Computed values

Task: estimate the r²SCAN+rVV10 result for Ca4Pd3Bi8 (space group P-4m2).
Answer: mean atoms-in-molecules (AIM) basin volume for Ca 14.6 Å3, mean atoms-in-molecules (AIM) basin volume for Pd 22.6 Å3 and mean atoms-in-molecules (AIM) basin volume for Bi 35.1 Å3

Task: estimate the r²SCAN result for ZnGa5Sn (space group P4/mmm).
Answer: mean atoms-in-molecules (AIM) basin volume for Zn 15.0 Å3, mean atoms-in-molecules (AIM) basin volume for Ga 18.9 Å3 and mean atoms-in-molecules (AIM) basin volume for Sn 27.4 Å3